Compound; Space group; Theory; Result
CoO; P42/mmc; r²SCAN+U; "unit-cell volume 46.72 Å³; number of formula units Z 2"
ZrAl2BaO6; P-1; DFT (r2SCAN); "unit-cell volume 270.8 Å³; number of atoms in the cell 20"
VK2RbF5; Immm; r²SCAN+U; "unit-cell volume 310.7 Å³; number of atoms in the cell 18; volume per atom 17.26 Å³"
CuNiTe; F-43m; DFT (LDA); "unit-cell volume 188.6 Å³; number of formula units Z 4"
In6Ca2BaO12; P-6; DFT (r2SCAN); "unit-cell volume 276.2 Å³; number of formula units Z 1"
KNa2Sb; Fm-3m; DFT (r2SCAN); unit-cell volume (16 atoms) 459.4 Å³
GaSc2Y3Se6; Cm; DFT (r2SCAN); unit-cell volume (Z = 2) 554.4 Å³
Ag2CuGaO4; P2/m; r²SCAN+U; "unit-cell volume 94.64 Å³; number of atoms in the cell 8"
BiAgTe2; P4/mmm; DFT-PBEsol; unit-cell volume (4 atoms) 114.0 Å³
Ni2GeSi; Pmn21; DFT (LDA); "unit-cell volume 97.58 Å³; number of formula units Z 2"
ScZrSi2As2; P4mm; HSE12s; unit-cell volume (Z = 1) 108.3 Å³
MoTaN2; P3m1; optB88-vdW; unit-cell volume (8 atoms) 101.3 Å³
ScMgGe2; P4/mmm; DFT (r2SCAN); "unit-cell volume 73.73 Å³; number of formula units Z 1"
PdRhBaAs2; I4/mmm; DFT (r2SCAN); "unit-cell volume 439.6 Å³; number of atoms in the cell 20; volume per atom 21.98 Å³"
CuTlO; P4322; DFT (r2SCAN); "unit-cell volume 247.4 Å³; number of atoms in the cell 12"
AlInSrGe2; P3m1; r²SCAN+SOC; "unit-cell volume 125.1 Å³; number of atoms in the cell 5; volume per atom 25.01 Å³"
InLi2Pt; P4/mmm; DFT (LDA); unit-cell volume (Z = 1) 59.49 Å³
Cd2ZnSe3; P3m1; DFT (LDA); unit-cell volume (6 atoms) 153.3 Å³
AlIn4AsSb4; Cm; PET-OMat-S+D3(BJ) (machine-learned potential); "unit-cell volume 649.1 Å³; number of formula units Z 2"
Hf2NbVN4; Cm; DFT-PBEsol; "unit-cell volume 170.2 Å³; number of atoms in the cell 16; volume per atom 10.64 Å³"
Mn2LiO4; Imma; DFT (r2SCAN); unit-cell volume (Z = 4) 278.6 Å³
HgIn2SnI4; C2/m; r²SCAN+SOC; "unit-cell volume 609.5 Å³; number of atoms in the cell 16"
GaHg2AuTe4; I-4; hybrid DFT (HSE06); "unit-cell volume 522.9 Å³; number of formula units Z 2; volume per atom 32.68 Å³"
Al4GaAs4Sb; Imm2; GFN1-xTB (tight binding); unit-cell volume (20 atoms) 457.2 Å³